DFT results

At the DFT-r2SCAN level, SiPN3 (Cc) shows an average volume per atom of 11 A^3/atom. According to DFT-PBEsol, LaInO₃ (P6₃/mmc) has a lowest zone-centre optic mode frequency (negative when imaginary) of 69.62 cm⁻¹.